Computed values

DFT-r2SCAN gives MgPt9In2 in P4/mmm a λ at the reflectance dip of 740 nm and a reflectance at the dip of 56 %.

DFT-r2SCAN predicts that Ta2VCo9 in P4/mmm has a ⟨q_Bader⟩(Ta) of 1.27 e, a ⟨q_Bader⟩(V) of 1.09 e and a ⟨q_Bader⟩(Co) of -0.40 e.